Computed values

Y2Sc3In2N7 (R3m)
functional: PBEsol
frequency of the lowest Γ-point optical mode (negative values denote imaginary frequencies): 62.96 cm-1

Nb2AuC (R-3m)
functional: PBEsol
frequency of the lowest Γ-point optical mode (negative values denote imaginary frequencies): 77.68 cm-1

NiSi (nickel monosilicide) (P213), cell parameters taken from NiGe
functional: r2SCAN
frequency of the lowest Γ-point optical mode (negative values denote imaginary frequencies): 75.65 cm-1

Rb2PdH6 (Fm-3m)
functional: PET-OMAD-S (machine-learned potential)
frequency of the lowest Γ-point optical mode (negative values denote imaginary frequencies): 74.42 cm-1

ScAl3Ga2N6 (P3m1)
functional: HSE06
frequency of the lowest Γ-point optical mode (negative values denote imaginary frequencies): 77.77 cm-1

MgZn4S3Te2 (Imm2), [100] axis strained uniaxially by -2%
functional: PBEsol
frequency of the lowest Γ-point optical mode (negative values denote imaginary frequencies): 37.64 cm-1

In3GaAsPSb2 (Cm), -1.5% (001) biaxial strain
functional: BEEF-vdW
frequency of the lowest Γ-point optical mode (negative values denote imaginary frequencies): 33.33 cm-1

CaAc2O4 (I4/mmm)
functional: PBEsol
frequency of the lowest Γ-point optical mode (negative values denote imaginary frequencies): -125.4 cm-1

GaAl2BN4 (I-42m), -3% (001) biaxial strain
functional: PBEsol
frequency of the lowest Γ-point optical mode (negative values denote imaginary frequencies): 259.4 cm-1
orientationally averaged electronic relative permittivity ε_r,∞: 5.156
orientation-averaged phonon thermal conductivity at 300 K: 96.86 W m⁻¹ K⁻¹
lattice contribution to the thermal conductivity normal to the c axis at 300 K: 103.1 W m⁻¹ K⁻¹
lattice thermal conductivity parallel to c (300 K): 84.36 W m⁻¹ K⁻¹
Tr(κ_L)/3 at 300 K with zero isotopic mass variance: 102.3 W m⁻¹ K⁻¹

In2SbAsS6 (Pmn21)
functional: r2SCAN
frequency of the lowest Γ-point optical mode (negative values denote imaginary frequencies): 16.14 cm-1
orientationally averaged electronic relative permittivity ε_r,∞: 7.397
zero-frequency electronic refractive index (directional average): 2.720

Mg2RuCd (Imm2)
functional: PBEsol
frequency of the lowest Γ-point optical mode (negative values denote imaginary frequencies): 93.52 cm-1
electron-phonon coupling constant λ: 0.286
electronic mean free path at T = 300 K: 8.447 nm

Ge2STe (R3m), at 4 GPa
functional: r2SCAN+rVV10
frequency of the lowest Γ-point optical mode (negative values denote imaginary frequencies): 65.50 cm-1